First-principles data

Crystal; Space group; Case; Method; Mean isomer shift against Ru metal [mm/s]
TiNb3Ru4; P4/mmm; 99Ru Mössbauer spectrum; DFT-r2SCAN; 0.04
C14 Ru2Sc; -; 99Ru Mössbauer spectrum; DFT-r2SCAN; 0.19
Sr2Ru3B5; C2; 99Ru Mössbauer spectrum; DFT-r2SCAN; -0.07